Computed values

monoclinic MnSnSi2O6 (C2/c) by r²SCAN+U → unit cell volume 491.6 Å³, number of atoms in the cell 40
monoclinic Nb4O5Cl8 (C2) by r²SCAN+rVV10 → unit cell volume 714.0 Å³, number of atoms in the cell 34